First-principles data

As2Gd5IO10 in C2/m by r2SCAN meta-GGA => mh at 5° to [100] 7.7 m_e, mh* along b 8.5 m_e, hole effective mass at 5° from the normal to the ab plane 15 m_e
ZnGeAs2 (110) covered by AlGaAs2 (100) [zincblende (110)] by r2SCAN+rVV10 with dielectric-dependent hybrid r2SCAN band edges (remark: not checked against measurements) => VBO (film relative to the substrate) -0.42 eV, CBO (film relative to the substrate) 0.46 eV
CoNi2Rb2S4 in Fmmm by r2SCAN meta-GGA => ΔEf -0.84 eV per atom
Cu2GaBS4 in I-4, (101) surface, ending in S over B, S and Ga, from the bulk band edges by HSE06 hybrid DFT => CBM depth below vacuum 3.17 eV
MnSeF in P3m1 by r2SCAN+rVV10 => net magnetic moment μ 1.33 μ_B/atom
Al2In2N5Sc in I-4m2 by DFT (PBEsol) => volume 13.1 Å³/atom
AuIn2Ni (10-10) in P-3m1, In termination above NiAu by r2SCAN meta-GGA => surface energy γ 0.85 J m⁻²
Mn2FeO5 in P21/m by r2SCAN+U => bulk modulus B0 164 GPa
F6Hg3O2V in C2/m by r2SCAN+U+rVV10 => energy above hull (E_hull) 25 meV/atom, mass density 7.30 g/cm^3, E_form (SOC) -1.863 eV per atom
silver(I) metaphosphate in P21/c by r2SCAN meta-GGA => constant-volume specific heat capacity at 298 K 0.459 kJ/(kg K)
Pt5SiZn2 in Pbam by r2SCAN meta-GGA => plasma energy ħω_p 3.31 eV, rms electron group velocity at EF 5.77 ×10⁵ m/s, ρλ 27.1 ×10⁻¹⁶ Ω m², minimum plasma frequency 2.87 eV, largest intraband plasma frequency 3.89 eV, ρ0λ along the best axis 20.4 ×10⁻¹⁶ Ω m²
Bi2Te2S in R3m by r2SCAN and r2SCAN+rVV10 (remark: signs depend on the cell's orientation) => linear EO (Pockels) coefficient r33 -9.90 pm/V, linear EO (Pockels) coefficient r22 2.60 pm/V, linear EO (Pockels) coefficient r51 -2.57 pm/V, linear EO (Pockels) coefficient r13 -0.92 pm/V
As2Co2La in I4/mmm by r2SCAN meta-GGA => volume-normalised absorption cross-section of a small spherical particle in water over 400–700 nm 18 μm²/μm³, volume-normalised absorption cross-section of a small spherical particle in water over 700–1350 nm 7.2 μm²/μm³
BO4SrY in Pnma by r2SCAN meta-GGA => electron Fröhlich parameter αe 2.62, polaron binding energy for electrons 164 meV, polaron mass for electrons 0.96 m_e, Fröhlich polaron coupling constant for holes 7.83, averaged LO-phonon energy ELO 60 meV
NTi3 in R-3c by r2SCAN meta-GGA => Tc assuming an effective Coulomb repulsion μ* of 0.10 5.5 K, Tc assuming an effective Coulomb repulsion μ* of 0.16 2.2 K
Au3W in Pmmn, under uniaxial strain of +0.75% in the [010] direction by EAM (force field) => volume 17.5 Å³/atom